With a learned potential, harmonic, on a structure that the potential relaxed and DFT didn't, we obtain for MoTeO6 (R-3, rhombohedral) an upper-to-lower edge frequency ratio of the lowest phonon band gap (machine-learning potential, 1 if no gap) of 1.04, a zero-point energy from a machine-learned potential of 75.9 meV atom⁻¹ and a vibrational entropy at 298 K by a learned potential of 134.4 J/(mol K).
With PET-MAD, harmonic, on a structure that the potential relaxed and DFT didn't, we obtain for TiMo3Sn2 (P3m1, trigonal) an upper-to-lower edge frequency ratio of the lowest phonon band gap (machine-learning potential, 1 if no gap) of 1, a zero-point energy from a machine-learned potential of 31.1 meV atom⁻¹ and a vibrational entropy at 298 K by a learned potential of 204.0 J/(mol K).
With a learned potential, harmonic, on a structure that the potential relaxed and DFT didn't, we obtain for Zr23IrN12 (Pmm2) an upper-to-lower edge frequency ratio of the lowest phonon band gap (machine-learning potential, 1 if no gap) of 1.32, a zero-point energy from a machine-learned potential of 53.8 meV atom⁻¹ and a vibrational entropy at 298 K by a learned potential of 842 J/(mol K).
With PET-OMat, harmonic, on a structure that the potential relaxed and DFT didn't, we obtain for MnGeS3 (C2221, orthorhombic) an upper-to-lower edge frequency ratio of the lowest phonon band gap (machine-learning potential, 1 if no gap) of 1.09, a zero-point energy from a machine-learned potential of 39.2 meV atom⁻¹ and a vibrational entropy at 298 K by a learned potential of 152.5 J/(mol K).